Calculated properties

* AgTlTe in Pnma, iron incorporated on the silver sublattice (Fe_Ag), in the growth that favours it most: r2SCAN+rVV10 with HSE06 band edges formation energy for EF in the middle of the band gap 0.78 eV
* ZnHoCsTe₃ in Cmcm, zirconium incorporated on the holmium sublattice (Zr_Ho), in the growth that favours it most: r2SCAN+rVV10 with HSE06 band edges formation energy for EF in the middle of the band gap 0.27 eV
* Sn₃TeSe₈ in R3̄m, nitrogen incorporated on the selenium sublattice (N_Se), site 18h at 0.16 0.84 0.08, in the growth that favours it most: r2SCAN+rVV10 with HSE06 band edges (remark: further charges may be stable) formation energy for EF in the middle of the band gap 3.49 eV
* Pt₂TlSe₃ in P3̄m1, arsenic incorporated on the selenium sublattice (As_Se), in the growth that favours it most: r2SCAN with HSE06 band edges formation energy for EF in the middle of the band gap 0.55 eV
* Bi₃TeO₉B in P6₃, beryllium incorporated on the boron sublattice (Be_B), in the growth that favours it most: r2SCAN with HSE06 band edges (remark: further charges may be stable) formation energy for EF in the middle of the band gap 0.53 eV
* orpiment (arsenic(III) sulfide), oxygen incorporated on the sulfur sublattice (O_S), site 4e at 0.39 0.62 0.9, in the growth that favours it most: r2SCAN+rVV10 with HSE06 band edges (remark: further charges may be stable) formation energy for EF in the middle of the band gap 0.23 eV
* MgSrGe in Pnma, strontium antisite on the magnesium site (Sr_Mg), in the growth that favours it most: r2SCAN with HSE06 band edges formation energy for EF in the middle of the band gap 0.59 eV
* α-aluminium fluoride in R3̄c, sulfur incorporated on the fluorine sublattice (S_F), in the growth that favours it most: r2SCAN with HSE06 band edges (remark: further charges may be stable) formation energy for EF in the middle of the band gap 2.92 eV
* SrZn₂As₂O₈ in P2₁/c, lithium incorporated on the strontium sublattice (Li_Sr), in the growth that favours it most: r2SCAN with HSE06 band edges formation energy for EF in the middle of the band gap 1.50 eV
* Li3SbO4 in P2/c, F on O's site, site 4g at 0.26 0.14 0.02, in the growth that favours it most: r2SCAN with HSE06 band edges formation energy for EF in the middle of the band gap 0.25 eV
* two-layer pseudowollastonite (calcium metasilicate) in C2/c, chlorine incorporated on the oxygen sublattice (Cl_O), site 8f at 0.23 0.4 0.39, in the growth that favours it most: r2SCAN with HSE06 band edges formation energy for EF in the middle of the band gap 1.53 eV
* chalcopyrite BeSiN2 in I-42d, N vacancy, in the growth that favours it most: r2SCAN with HSE06 band edges formation energy for EF in the middle of the band gap 1.42 eV